Compound  Space group  Functional  Remark  Result
CdPb3S3Se  Pmmm, #47  HSE06  -  unit cell volume (8 atoms) 205.6 Å³
NiFe(PO4)2  R3  r2SCAN  -  volume of the conventional unit cell (hexagonal axes) 1246 Å³; number of atoms in the cell 108
Si3Ge2Sn  P3m1, #156  r2SCAN  -  unit-cell volume (12 atoms) 278.8 Å³
TiV2Pd  P4_2/mmc, #131  r2SCAN  -  conventional cell volume 116.6 Å³; number of atoms in the cell 8; volume per atom 14.57 Å³
ferroelectric LiNbO3  -  PET-OMat-S (machine-learned potential)  -  volume of the conventional unit cell (hexagonal axes) 331.7 Å³; number of atoms in the cell 30
Zr2Cr2Ge2C  C2/m  r2SCAN  -  cell volume (Z = 2) 213.1 Å³
Ba5Sb2OSe  P4/mmm, #123  r²SCAN+rVV10  -  volume of the conventional unit cell (Z = 1) 330.3 Å³
LaOs2Si2  I4/mmm, #139  PBEsol  -  cell volume 175.0 Å³; number of formula units Z 2
Ru2Cu  R32, #155  HSE06  -  unit cell volume (hexagonal axes, Z = 6) 231.8 Å³
Ti2Ge  Fmmm, #69  r2SCAN  -  cell volume 387.7 Å³; number of atoms in the cell 24
PbSnO3  Amm2, #38  PBE  -  cell volume V 143.7 Å³; number of atoms in the cell 10; volume per atom 14.37 Å³
Li32ScHf15N31  Cm  r2SCAN  -  unit cell volume 1586 Å³; number of atoms in the cell 158; volume per atom 10.04 Å³
PdS  P4_2/mmc, #131  PBEsol  -  cell volume V 73.49 Å³; number of formula units Z 2; volume per atom 18.37 Å³
PbGe5Si10  P1, #1  PBEsol  -  unit-cell volume (Z = 1) 348.6 Å³
ordered In0.5Al0.5P0.5As0.5  P3m1, #156  HSE06  -  unit cell volume 96.66 Å³; number of atoms in the cell 4
NaScSnO4  Pmc2_1, #26  HSE06  -  cell volume 333.2 Å³; number of formula units Z 4; volume per atom 11.90 Å³
MnFeAu2  Pmmm, #47  PBEsol  -  unit cell volume (4 atoms) 59.61 Å³; volume per atom 14.90 Å³
Li2NiInF7  Imma, #74  PBE+U  -  unit cell volume (Z = 4) 560.6 Å³
NiTi3Te6  R-3, #148  r2SCAN  -  unit cell volume (hexagonal axes) 738.0 Å³; number of atoms in the cell 30
Cd2SeTe  R-3m, #166  PET-MAD-S 1.6 (machine-learned potential)  -  cell volume V (hexagonal axes) 306.4 Å³; number of formula units Z 3; volume per atom 25.53 Å³
Ca3ZnO4  Pm, #6  BLYP  -  volume of the conventional unit cell (8 atoms) 129.3 Å³
LiFeSb  P4/nmm, #129  r2SCAN  -  unit cell volume (Z = 2) 106.5 Å³; volume per atom 17.76 Å³
FeSeO4  Cmcm, #63  MACE-MPA-0 (machine-learned potential)  not the ground state; doubtful: it relaxed to a cell whose proportions differ from the given one's by over 8%  unit cell volume 307.6 Å³; number of formula units Z 4; volume per atom 12.82 Å³
Mg2Al2Te5  P-3m1  r²SCAN+D3(BJ)  -  volume of the conventional unit cell 267.1 Å³; number of atoms in the cell 9
dhcp Co  -  MEAM (force field)  -  conventional cell volume (4 atoms) 44.22 Å³; volume per atom 11.05 Å³
CuFe3(PO4)4  Pm, #6  r²SCAN+U  -  cell volume V 280.8 Å³; number of atoms in the cell 24
Sr2TiSnO6  Pmm2, #25  PBEsol  -  unit-cell volume (Z = 1) 126.7 Å³
ordered Hf0.5Zr1.5NiGeSi  Cm, #8  PBEsol  -  volume of the unit cell (20 atoms) 319.2 Å³
Mn2AlSi  P4/mmm, #123  optPBE-vdW  -  unit-cell volume 47.83 Å³; number of atoms in the cell 4
Ta2Ru  Fmmm, #69  r²SCAN+D3(BJ)-ATM+SOC  -  unit cell volume 196.2 Å³; number of atoms in the cell 12; volume per atom 16.35 Å³
Nb3Se4  P6_3/m, #176  r2SCAN  -  volume of the unit cell 308.6 Å³; number of formula units Z 2; volume per atom 22.05 Å³
RbSrAs  P-6m2, #187  r²SCAN+rVV10  -  unit-cell volume (3 atoms) 125.5 Å³; volume per atom 41.83 Å³